Computed values

V3SnO9 [Cc, #9] was studied in r2SCAN+U (remark: the magnetic order is undecided), where its magnetic moment equals 1.00 μB/formula unit.

Within r2SCAN, SnPdNd [P-62m, #189] (remark: 4f moments left out) is found to have a magnetic moment of 0.00 μB/formula unit.

Within PBE0, calcium metatantalate [P-31m, #162] is found to have a magnetic moment of 0.00 μB/formula unit.

silver thioarsenate [Pmn21, #31] was studied in r2SCAN, where its magnetic moment equals 0.00 μB/formula unit.

TiCrS4 [P2/m, #10] was studied in r2SCAN+rVV10, where its magnetic moment equals 2.20 μB/formula unit.

Within r2SCAN, IrTeO6 [R-3] is found to have a magnetic moment of 0.00 μB/formula unit.

Within PBEsol, Ni4Ti [R-3m, #166] (remark: doubtful; another spin order may be lower) is found to have a magnetic moment of 1.37 μB/formula unit.

Mn3WP6O24 [R3, #146] was studied in r2SCAN+U, where its magnetic moment equals 3.00 μB/formula unit.